{"compound": "SnGaInO5", "space_group": "P2/m, #10", "method": "hybrid DFT (HSE06)", "total magnetic moment per formula unit [μB]": 0.00}
{"compound": "Au4LaCs", "space_group": "P4/nbm, #125", "method": "DFT (r2SCAN)", "total magnetic moment per formula unit [μB]": 0.00}
{"compound": "NbV2TiO8", "space_group": "P2/m, #10", "method": "DFT (r2SCAN)", "remark": "another spin order may be lower", "total magnetic moment per formula unit [μB]": 3.0}
{"compound": "1T-vanadium(II) chloride", "space_group": "P-3m1, #164", "method": "r2SCAN+rVV10", "total magnetic moment per formula unit [μB]": 0.00}
{"compound": "calcium magnesium oxide", "space_group": "Pmmn, #59", "method": "DFT (r2SCAN)", "total magnetic moment per formula unit [μB]": 0.00}
{"compound": "NaGeAs", "space_group": "P63mc, #186", "method": "r2SCAN+rVV10", "total magnetic moment per formula unit [μB]": 0.00}
{"compound": "Hg2O", "space_group": "P-1", "method": "rev-vdW-DF2", "total magnetic moment per formula unit [μB]": 0.00}
{"compound": "FeLaGe3", "space_group": "I4mm, #107", "method": "DFT (r2SCAN)", "total magnetic moment per formula unit [μB]": 1.19}
{"compound": "lead dioxide", "space_group": "P-3m1, #164", "method": "DFT (r2SCAN)", "total magnetic moment per formula unit [μB]": 0.00}
{"compound": "In3Co4Y2", "space_group": "P-3m1, #164", "method": "DFT (r2SCAN)", "remark": "another spin order may be lower", "total magnetic moment per formula unit [μB]": 4.59}
{"compound": "Mo2Li3N4", "space_group": "R-3m, #166", "method": "DFT (r2SCAN)", "total magnetic moment per formula unit [μB]": 0.00}
{"compound": "GaMg31AsSe31", "space_group": "R3m, #160", "method": "HSEsol", "total magnetic moment per formula unit [μB]": 0.00}
{"compound": "Be2SnSiN4", "space_group": "Pc", "method": "DFT (r2SCAN)", "total magnetic moment per formula unit [μB]": 0.00}
{"compound": "Re3Hg2O12", "space_group": "P-3, #147", "method": "DFT (r2SCAN)", "total magnetic moment per formula unit [μB]": 0.00}
{"compound": "Mn3Sr2As2O2", "space_group": "I4/mmm, #139", "method": "hybrid DFT (HSE06)", "remark": "other calculations of this phase find no net moment", "total magnetic moment per formula unit [μB]": 12.57}
{"compound": "Au5Ag3Se2S2", "space_group": "P2/m, #10", "method": "r2SCAN+rVV10", "total magnetic moment per formula unit [μB]": 0.00}
{"compound": "Mn3Fe", "space_group": "I4/mmm", "method": "DFT (PBEsol)", "remark": "doubtful", "total magnetic moment per formula unit [μB]": 0.22}
{"compound": "NiMg3O4", "space_group": "R-3m, #166", "method": "r2SCAN+U+rVV10", "remark": "the magnetic order is undecided", "total magnetic moment per formula unit [μB]": 2.0}
{"compound": "manganese molybdate", "space_group": "Cmmm, #65", "method": "r2SCAN+U", "total magnetic moment per formula unit [μB]": 5.00}
{"compound": "Rh7Cr3", "space_group": "C2/m, #12", "method": "DFT (r2SCAN)", "total magnetic moment per formula unit [μB]": 0.00}
{"compound": "Bi2PdLi2", "space_group": "P21/c, #14", "method": "DFT (r2SCAN)", "total magnetic moment per formula unit [μB]": 0.00}
{"compound": "Sn2FeF6", "space_group": "C2, #5", "method": "r2SCAN+U", "total magnetic moment per formula unit [μB]": 0.00}
{"compound": "MoWV2S8", "space_group": "P-6m2, #187", "method": "DFT (r2SCAN)", "remark": "another spin order may be lower", "total magnetic moment per formula unit [μB]": 1.86}
{"compound": "Sn6GeO8", "space_group": "F-43m, #216", "method": "DFT (r2SCAN)", "total magnetic moment per formula unit [μB]": 0.00}